Computed values

Task: estimate the MS-PBEl result for Hf3 O8 Sn1 in Immm, #71.
Answer: unit cell volume (24 atoms) 301.0 Å³ and volume per atom 12.54 Å³